Simulation summary

A chemically disordered alloy of CuGa0.25B0.75Se2 (space group I-42d, no. 122) was studied in DFT-r2SCAN, where its mean nearest neighbour distances (Ga–Se) equals 2.39 Å and its mean nearest neighbour distances (B–Se) equals 2.10 Å.